Calculated properties

La2Si3O9 (P63/m, No. 176), electron transport by HSE06 + spin-orbit coupling → absolute Seebeck coefficient S(T = 300 K) at doping level N = 1e+18 cm⁻³ -505 μV/K, absolute Seebeck coefficient S(T = 300 K) at doping level N = 1e+19 cm⁻³ -309 μV/K, absolute Seebeck coefficient S(T = 300 K) at doping level N = 1e+20 cm⁻³ -137 μV/K, absolute Seebeck coefficient S(T = 300 K) at doping level N = 1e+21 cm⁻³ -57 μV/K
lithium hexafluorosilicate (Li2SiF6) (P321, No. 150), p-type conduction by HSE06 + spin-orbit coupling (remark: The holes are so heavy that they may hop rather than move in bands, which the calculation assumes) → absolute Seebeck coefficient S(T = 300 K) at doping level N = 1e+18 cm⁻³ 836 μV/K, absolute Seebeck coefficient S(T = 300 K) at doping level N = 1e+19 cm⁻³ 638 μV/K, absolute Seebeck coefficient S(T = 300 K) at doping level N = 1e+20 cm⁻³ 440 μV/K, absolute Seebeck coefficient S(T = 300 K) at doping level N = 1e+21 cm⁻³ 245 μV/K
BaSiP2O8 (C2/m, No. 12), p-type conduction by HSE06 + spin-orbit coupling → absolute Seebeck coefficient S(T = 300 K) at doping level N = 1e+18 cm⁻³ 687 μV/K, absolute Seebeck coefficient S(T = 300 K) at doping level N = 1e+19 cm⁻³ 489 μV/K, absolute Seebeck coefficient S(T = 300 K) at doping level N = 1e+20 cm⁻³ 294 μV/K, absolute Seebeck coefficient S(T = 300 K) at doping level N = 1e+21 cm⁻³ 110 μV/K